DFT results

Q: What does r2SCAN give for NaAm(CO3)2 (space group Pmc21)?
A: The conduction-band density-of-states effective mass is 8.9 m₀, the conduction band effective density of states N$_c$ at 300 K is 6.6e+20 cm⁻³, the E(next same-spin CB) − E(lowest CB) is 0.00 eV, the hole effective mass is 45 m₀, the density of states effective mass of holes is 20 m₀ and the effective density of states in the valence band at 300 K is 2.2e+21 cm⁻³.